First-principles data

Task: estimate the r²SCAN result for BaGa2SiO6 [C2/c, No. 15].
Answer: vibrational entropy (50 K) 21 J/(mol K), vibrational entropy (100 K) 62 J/(mol K), vibrational entropy (200 K) 142 J/(mol K), vibrational entropy (298 K) 207 J/(mol K), vibrational entropy (600 K) 351 J/(mol K) and vibrational entropy (1000 K) 470 J/(mol K)

Q: What does r²SCAN give for BiAlRhO6 [P-31c, No. 163]?
A: The vibrational entropy (50 K) is 8.1 J/(mol K), the vibrational entropy (100 K) is 33.3 J/(mol K), the vibrational entropy (200 K) is 95.4 J/(mol K), the vibrational entropy (298 K) is 153.9 J/(mol K), the vibrational entropy (600 K) is 287.1 J/(mol K) and the vibrational entropy (1000 K) is 396.0 J/(mol K).

Task: estimate the r²SCAN result for CaMgSn [P-62m, No. 189].
Answer: vibrational entropy (50 K) 10.8 J/(mol K), vibrational entropy (100 K) 36.6 J/(mol K), vibrational entropy (200 K) 78.3 J/(mol K), vibrational entropy (298 K) 106.2 J/(mol K), vibrational entropy (600 K) 156.9 J/(mol K) and vibrational entropy (1000 K) 195.0 J/(mol K)

Q: What does r²SCAN give for Ba2Ca(BO3)2 [R-3m, No. 166]?
A: The vibrational entropy (50 K) is 25 J/(mol K), the vibrational entropy (100 K) is 75 J/(mol K), the vibrational entropy (200 K) is 166 J/(mol K), the vibrational entropy (298 K) is 236 J/(mol K), the vibrational entropy (600 K) is 388 J/(mol K) and the vibrational entropy (1000 K) is 516 J/(mol K).

Task: estimate the r2SCAN+rVV10 result for CoFeS2 [Aem2, No. 39].
Answer: vibrational entropy (50 K) 10.4 J/(mol K), vibrational entropy (100 K) 32.8 J/(mol K), vibrational entropy (200 K) 76.8 J/(mol K), vibrational entropy (298 K) 110.4 J/(mol K), vibrational entropy (600 K) 176.0 J/(mol K) and vibrational entropy (1000 K) 226.0 J/(mol K)

Task: estimate the r²SCAN result for ScAsO4 (scandium arsenate) [Cmcm, No. 63].
Answer: vibrational entropy (50 K) 5.4 J/(mol K), vibrational entropy (100 K) 23.4 J/(mol K), vibrational entropy (200 K) 66.6 J/(mol K), vibrational entropy (298 K) 105.0 J/(mol K), vibrational entropy (600 K) 190.8 J/(mol K) and vibrational entropy (1000 K) 262.8 J/(mol K)

Q: What does r²SCAN give for Cs2PdC2 [P-3m1, No. 164]?
A: The vibrational entropy (50 K) is 50.5 J/(mol K), the vibrational entropy (100 K) is 97.0 J/(mol K), the vibrational entropy (200 K) is 157.5 J/(mol K), the vibrational entropy (298 K) is 198.0 J/(mol K), the vibrational entropy (600 K) is 276.0 J/(mol K) and the vibrational entropy (1000 K) is 336.0 J/(mol K).

Task: estimate the r²SCAN result for YSc2AlS6 [R3, No. 146].
Answer: vibrational entropy (50 K) 17 J/(mol K), vibrational entropy (100 K) 72 J/(mol K), vibrational entropy (200 K) 185 J/(mol K), vibrational entropy (298 K) 270 J/(mol K), vibrational entropy (600 K) 435 J/(mol K) and vibrational entropy (1000 K) 560 J/(mol K)

Task: estimate the r2SCAN+rVV10 result for NbS2Br2 [P-1, No. 2].
Answer: vibrational entropy (50 K) 18.0 J/(mol K), vibrational entropy (100 K) 53.5 J/(mol K), vibrational entropy (200 K) 113.0 J/(mol K), vibrational entropy (298 K) 155.5 J/(mol K), vibrational entropy (600 K) 237.5 J/(mol K) and vibrational entropy (1000 K) 300.0 J/(mol K)

Q: What does r2SCAN+rVV10 give for Li2CeBr6 [P-31m, No. 162]?
A: The vibrational entropy (50 K) is 71.1 J/(mol K), the vibrational entropy (100 K) is 166.5 J/(mol K), the vibrational entropy (200 K) is 297.9 J/(mol K), the vibrational entropy (298 K) is 381.6 J/(mol K), the vibrational entropy (600 K) is 535.5 J/(mol K) and the vibrational entropy (1000 K) is 649.8 J/(mol K).

In the lab, BaAl2Si2O8 (phase not stated) shows a standard entropy of 236.8 J/(mol K) (298 K).
Task: estimate the r²SCAN result for monoclinic celsian barium aluminosilicate (BaAl2Si2O8).
Answer: vibrational entropy (50 K) 20 J/(mol K), vibrational entropy (100 K) 62 J/(mol K), vibrational entropy (200 K) 148 J/(mol K), vibrational entropy (298 K) 222 J/(mol K), vibrational entropy (600 K) 396 J/(mol K) and vibrational entropy (1000 K) 547 J/(mol K)

Q: What does r²SCAN give for GdCuO3 [Pnma]?
A: The vibrational entropy (50 K) is 7.0 J/(mol K), the vibrational entropy (100 K) is 26.0 J/(mol K), the vibrational entropy (200 K) is 67.0 J/(mol K), the vibrational entropy (298 K) is 103.0 J/(mol K), the vibrational entropy (600 K) is 179.0 J/(mol K) and the vibrational entropy (1000 K) is 240.5 J/(mol K).

Q: What does r²SCAN give for RuOF3 [P2_12_12_1, No. 19]?
A: The vibrational entropy (50 K) is 7.0 J/(mol K), the vibrational entropy (100 K) is 25.0 J/(mol K), the vibrational entropy (200 K) is 65.5 J/(mol K), the vibrational entropy (298 K) is 100.0 J/(mol K), the vibrational entropy (600 K) is 175.0 J/(mol K) and the vibrational entropy (1000 K) is 235.5 J/(mol K).

Task: estimate the r2SCAN+U+rVV10 result for MnSn2I6 [P-31m, No. 162].
Answer: vibrational entropy (50 K) 116.1 J/(mol K), vibrational entropy (100 K) 239.4 J/(mol K), vibrational entropy (200 K) 385.2 J/(mol K), vibrational entropy (298 K) 473.4 J/(mol K), vibrational entropy (600 K) 629.1 J/(mol K) and vibrational entropy (1000 K) 743.4 J/(mol K)

Q: What does r2SCAN+rVV10 give for Hg3ZrS2Cl6 [P2_1/c, No. 14]?
A: The vibrational entropy (50 K) is 96 J/(mol K), the vibrational entropy (100 K) is 208 J/(mol K), the vibrational entropy (200 K) is 368 J/(mol K), the vibrational entropy (298 K) is 476 J/(mol K), the vibrational entropy (600 K) is 679 J/(mol K) and the vibrational entropy (1000 K) is 830 J/(mol K).

Task: estimate the r²SCAN result for inverse perovskite Nd3InN.
Answer: vibrational entropy (50 K) 30.0 J/(mol K), vibrational entropy (100 K) 80.0 J/(mol K), vibrational entropy (200 K) 149.0 J/(mol K), vibrational entropy (298 K) 194.5 J/(mol K), vibrational entropy (600 K) 279.0 J/(mol K) and vibrational entropy (1000 K) 342.0 J/(mol K)